Task: estimate the r²SCAN result for CsBe₂Al₇V₂O₁₈ (No. 166).
Answer: magnetic moment 0.00 μB per formula unit

Q: What does r²SCAN give for TlSe-type TlInS2 (I4/mcm)?
A: The magnetic moment is 0.00 μB per formula unit.

Q: What does r²SCAN give for copper dichloride (CuCl₂) (No. 61) (remark: the magnetic order is undecided)?
A: The magnetic moment is 0.00 μB per formula unit.

Task: estimate the HSE06 result for mercury titanate (HgTiO₃) (No. 148).
Answer: magnetic moment 0.00 μB per formula unit

Q: What does r²SCAN give for Rb₄Fe₃HgF₁₂ (No. 166) (remark: another spin order may be lower)?
A: The magnetic moment is 12.10 μB per formula unit.

Task: estimate the PBE result for diarsenic trioxide (As₂O₃) (No. 34).
Answer: magnetic moment 0.00 μB per formula unit

Task: estimate the HSE06 result for Ni₂SnO₄ (No. 227) (remark: not the ground state).
Answer: magnetic moment 4.00 μB per formula unit

Task: estimate the HSE06 result for MoIr3Co2 (C2/m) (remark: another spin order may be lower).
Answer: magnetic moment 3.78 μB per formula unit

Q: What does optB86b-vdW give for As₃Te₂ (No. 166)?
A: The magnetic moment is 0.00 μB per formula unit.

Q: What does r²SCAN give for NiMn2Cr2Se6 (R-3)?
A: The magnetic moment is 14.00 μB per formula unit.

Task: estimate the r²SCAN result for Hf₂WB₆ (No. 166).
Answer: magnetic moment 0.00 μB per formula unit

Q: What does HSE06 give for AuIn₃O₆ (No. 12)?
A: The magnetic moment is 0.00 μB per formula unit.

Q: What does PBE give for orthorhombic Fe3B (Pnma)?
A: The magnetic moment is 6.05 μB per formula unit.

Q: What does r²SCAN give for Mn₂CoAl (No. 216) (remark: doubtful: the run may have ended in a false, metastable or unconverged electronic or spin state)?
A: The magnetic moment is 8.0 μB per formula unit.

Q: What does r²SCAN give for Ag3Cr2O8 (Cmce)?
A: The magnetic moment is 0.94 μB per formula unit.

Q: What does r²SCAN give for TaNb₁₁Si₁₁B (No. 1)?
A: The magnetic moment is 0.00 μB per formula unit.

Q: What does r2SCAN+D3 give for LaSeI (No. 166)?
A: The magnetic moment is 0.00 μB per formula unit.

Task: estimate the r²SCAN result for RbY4Se4 (I4/mmm).
Answer: magnetic moment 0.68 μB per formula unit

Q: What does PBE give for GaPO4 (P21/c)?
A: The magnetic moment is 0.00 μB per formula unit.

Task: estimate the PBE+U result for Ag₂MnTlF₇ (No. 74).
Answer: magnetic moment 0.00 μB per formula unit

Task: estimate the r²SCAN result for CaB₂C₄ (No. 139).
Answer: magnetic moment 0.00 μB per formula unit

Task: estimate the PBEsol result for Ho₂ScHfB₈ (No. 191) (remark: 4f moments left out).
Answer: magnetic moment 0.00 μB per formula unit

Task: estimate the r²SCAN result for Sr₄Ti₂Sb₂O₁₁ (No. 87).
Answer: magnetic moment 0.00 μB per formula unit

Task: estimate the r²SCAN result for NpCl3 (P63/m) (remark: other calculations of this phase find no net moment).
Answer: magnetic moment 4.0 μB per formula unit